Simulation summary

Calculations on V8Cr2Mn in C2/m with DFT-r2SCAN yield an ω_p of 4.86 eV, a Fermi-surface rms average of v_F of 3.65 ×10⁵ m/s, a product of resistivity and mean free path of 8.79 ×10⁻¹⁶ Ω m², a ħω_p,min of 4.51 eV, a maximum plasma frequency of 5.07 eV and a product of bulk resistivity and mean free path (ρ_0λ) along the optimal axis of 8.07 ×10⁻¹⁶ Ω m².

With DFT-r2SCAN, we obtain for Mn2Ni in Pnma an ω_p of 1.62 eV, a Fermi-surface rms average of v_F of 1.87 ×10⁵ m/s, a product of resistivity and mean free path of 39.4 ×10⁻¹⁶ Ω m², a ħω_p,min of 1.53 eV, a maximum plasma frequency of 1.76 eV and a product of bulk resistivity and mean free path (ρ_0λ) along the optimal axis of 33.4 ×10⁻¹⁶ Ω m².

With DFT-r2SCAN, we obtain for Y2PdPt4Al3 in P-4m2 an ω_p of 4.09 eV, a Fermi-surface rms average of v_F of 5.78 ×10⁵ m/s, a product of resistivity and mean free path of 17.5 ×10⁻¹⁶ Ω m², a ħω_p,min of 3.08 eV, a maximum plasma frequency of 4.51 eV and a product of bulk resistivity and mean free path (ρ_0λ) along the optimal axis of 14.2 ×10⁻¹⁶ Ω m².

Calculations on epsilon-NiIn in P6/mmm with DFT-r2SCAN yield an ω_p of 5.15 eV, a Fermi-surface rms average of v_F of 6.48 ×10⁵ m/s, a product of resistivity and mean free path of 13.3 ×10⁻¹⁶ Ω m², a ħω_p,min of 2.97 eV, a maximum plasma frequency of 7.87 eV and a product of bulk resistivity and mean free path (ρ_0λ) along the optimal axis of 6.09 ×10⁻¹⁶ Ω m².

Calculations on Y3Rh8Pt in R-3m with DFT-r2SCAN yield an ω_p of 3.84 eV, a Fermi-surface rms average of v_F of 3.66 ×10⁵ m/s, a product of resistivity and mean free path of 12.9 ×10⁻¹⁶ Ω m², a ħω_p,min of 3.06 eV, a maximum plasma frequency of 4.17 eV and a product of bulk resistivity and mean free path (ρ_0λ) along the optimal axis of 11.3 ×10⁻¹⁶ Ω m².

Calculations on Zr4V2In3C3 in C2/c with DFT-r2SCAN yield an ω_p of 1.95 eV, a Fermi-surface rms average of v_F of 2.36 ×10⁵ m/s, a product of resistivity and mean free path of 33.9 ×10⁻¹⁶ Ω m², a ħω_p,min of 1.60 eV, a maximum plasma frequency of 2.18 eV and a product of bulk resistivity and mean free path (ρ_0λ) along the optimal axis of 27.7 ×10⁻¹⁶ Ω m².

Calculations on La6C2NS3 in C2/m with DFT-r2SCAN yield an ω_p of 2.84 eV, a Fermi-surface rms average of v_F of 5.96 ×10⁵ m/s, a product of resistivity and mean free path of 36.8 ×10⁻¹⁶ Ω m², a ħω_p,min of 2.68 eV, a maximum plasma frequency of 3.04 eV and a product of bulk resistivity and mean free path (ρ_0λ) along the optimal axis of 32.2 ×10⁻¹⁶ Ω m².

With DFT-r2SCAN, we obtain for MnPd5Au6 in Cmmm an ω_p of 5.62 eV, a Fermi-surface rms average of v_F of 7.05 ×10⁵ m/s, a product of resistivity and mean free path of 12.1 ×10⁻¹⁶ Ω m², a ħω_p,min of 4.99 eV, a maximum plasma frequency of 5.95 eV and a product of bulk resistivity and mean free path (ρ_0λ) along the optimal axis of 10.8 ×10⁻¹⁶ Ω m².

With DFT-r2SCAN, we obtain for Mg2Pd6H in Fm-3m an ω_p of 5.24 eV, a Fermi-surface rms average of v_F of 4.58 ×10⁵ m/s and a product of resistivity and mean free path of 9.99 ×10⁻¹⁶ Ω m².

With DFT-r2SCAN, we obtain for Y3CoAu in C2/m an ω_p of 2.05 eV, a Fermi-surface rms average of v_F of 2.05 ×10⁵ m/s, a product of resistivity and mean free path of 26.5 ×10⁻¹⁶ Ω m², a ħω_p,min of 1.87 eV, a maximum plasma frequency of 2.36 eV and a product of bulk resistivity and mean free path (ρ_0λ) along the optimal axis of 21.8 ×10⁻¹⁶ Ω m².

Calculations on Sr3Pd2Ga9 in Immm with DFT-r2SCAN yield an ω_p of 3.34 eV, a Fermi-surface rms average of v_F of 4.84 ×10⁵ m/s, a product of resistivity and mean free path of 23.2 ×10⁻¹⁶ Ω m², a ħω_p,min of 2.83 eV, a maximum plasma frequency of 3.85 eV and a product of bulk resistivity and mean free path (ρ_0λ) along the optimal axis of 19.5 ×10⁻¹⁶ Ω m².

With DFT-r2SCAN, we obtain for SrScB12 in P4/mmm an ω_p of 3.03 eV, a Fermi-surface rms average of v_F of 5.99 ×10⁵ m/s, a product of resistivity and mean free path of 32.4 ×10⁻¹⁶ Ω m², a ħω_p,min of 2.31 eV, a maximum plasma frequency of 3.34 eV and a product of bulk resistivity and mean free path (ρ_0λ) along the optimal axis of 26.8 ×10⁻¹⁶ Ω m².